According to r²SCAN+rVV10 with HSE06 band edges, MoTeS on PtSe2 has a band offset CBM(MoTeS) − CBM(PtSe2) of -0.589 eV.
At the r²SCAN+rVV10 with HSE06 band edges level, 1L-SnS/1L-MoSe2 shows a band offset CBM(SnS) − CBM(MoSe2) of 0.775 eV.
According to r²SCAN+rVV10 with HSE06 band edges, 1L-HfSeS/1L-HfSe2 has a band offset CBM(HfSeS) − CBM(HfSe2) of 0.0199 eV.
At the r²SCAN+rVV10 with HSE06 band edges level, 1L-SnSe/1L-MoS2 shows a band offset CBM(SnSe) − CBM(MoS2) of 0.809 eV.
According to r²SCAN+rVV10 with HSE06 band edges, 1L-ZrSSe/1L-PdSe2 has a band offset CBM(ZrSSe) − CBM(PdSe2) of -1.14 eV.
According to r²SCAN+rVV10 with HSE06 band edges, SnS2 on HfS2 has a band offset CBM(SnS2) − CBM(HfS2) of -0.0543 eV.
According to r²SCAN+rVV10 with HSE06 band edges, 1L-YOI/1L-PdS2 has a band offset CBM(YOI) − CBM(PdS2) of 1.55 eV.
According to r²SCAN+rVV10 with HSE06 band edges, PtSeTe on GeH has a band offset CBM(PtSeTe) − CBM(GeH) of -0.526 eV.
According to r²SCAN+rVV10 with HSE06 band edges, 1L-PtTe2/1L-W0.25Mo0.75Se2 has a band offset CBM(PtTe2) − CBM(Mo0.75W0.25Se2) of -0.155 eV.
According to r²SCAN+rVV10 with HSE06 band edges, 1L-ZrSe2/1L-ZrS2 has a band offset CBM(ZrSe2) − CBM(ZrS2) of 0.0824 eV.
At the r²SCAN+rVV10 with HSE06 band edges level, 1L-MoSe2/1L-W0.25Mo0.75Te2 shows a band offset CBM(MoSe2) − CBM(Mo0.75W0.25Te2) of -0.087 eV.
According to r²SCAN+rVV10 with HSE06 band edges, 1L-ZrS2/1L-PtSeTe (remark: unreliable, as it has next to no gap) has a band offset CBM(ZrS2) − CBM(PtSeTe) of -1.016 eV.
According to r²SCAN+rVV10 with HSE06 band edges, 1L-W0.75Mo0.25Te2/1L-PtTe2 has a band offset CBM(Mo0.25W0.75Te2) − CBM(PtTe2) of 0.227 eV.
According to r²SCAN+rVV10 with HSE06 band edges, 1L-MoSi2N4/1L-PbI2 has a band offset CBM(MoSi2N4) − CBM(PbI2) of 0.673 eV.
At the r²SCAN+rVV10 with HSE06 band edges level, 1L-WTe2/1L-ZrS2 (remark: unreliable, as it has next to no gap) shows a band offset CBM(WTe2) − CBM(ZrS2) of 1.21 eV.
At the r²SCAN+rVV10 with HSE06 band edges level, 1L-YOBr/1L-PtSe2 shows a band offset CBM(YOBr) − CBM(PtSe2) of 1.93 eV.